Calculated properties

NiBaO3 (P63cm); HSE06; ΔE_f: -1.75 eV per atom
Sr3Ca12La (P4/mmm); r²SCAN; ΔE_f: 0.02 eV per atom
VCsF3 (P63mc); r²SCAN+U; ΔE_f: -3.04 eV per atom
VSnLiCl6 (P-31c); r²SCAN+U; ΔE_f: -1.47 eV per atom
Al2Co8MoW (P3m1); PET-OMat-S (machine-learned potential); ΔE_f: -0.10 eV per atom
Zn6AgTi5 (Immm); r²SCAN; ΔE_f: -0.18 eV per atom
La6CrO12 (R-3); r²SCAN; ΔE_f: -3.24 eV per atom
Co2AcCs2O6 (R-3m); r²SCAN+U; ΔE_f: -1.78 eV per atom
Be7SiN6 (P-3m1); r²SCAN; ΔE_f: -1.20 eV per atom
LiCaSb2 (I4/mmm); PBEsol; ΔE_f: -0.63 eV per atom
CeLa3Cs4S8 (R-3m); r²SCAN+rVV10; ΔE_f: -2.18 eV per atom
Ba2Ta15O32 (R-3); r²SCAN; ΔE_f: -3.01 eV per atom
TiNi4Pt (F-43m); RPA@PBEsol (remark: doubtful: it includes the strain energy of another functional's geometry); ΔE_f: -0.38 eV per atom
InNa2SbSe4 (P2/m); r²SCAN+rVV10; ΔE_f: -0.86 eV per atom
Pt4PdFe (P4/mmm); r²SCAN; ΔE_f: -0.16 eV per atom
RbLiNp2Se4 (Cmcm); r²SCAN+rVV10; ΔE_f: -1.75 eV per atom
IrSr3O6 (R-3); r²SCAN; ΔE_f: -2.27 eV per atom
AlSc4P5 (I4/m); r²SCAN; ΔE_f: -1.37 eV per atom
IrCuO4 (Cmmm); r²SCAN; ΔE_f: -0.74 eV per atom
GaTc2Mo (P42/mmc); r²SCAN; ΔE_f: -0.14 eV per atom
Ni2VS6 (C2/m); rVV10; ΔE_f: -0.52 eV per atom
Co4TaSc3 (P4/mmm); r²SCAN; ΔE_f: -0.21 eV per atom
Cu5NiSe8 (F-43m); WC (remark: doubtful: it includes the strain energy of another functional's geometry); ΔE_f: 0.01 eV per atom
InAg2SbO6 (P1); r²SCAN+rVV10; ΔE_f: -1.04 eV per atom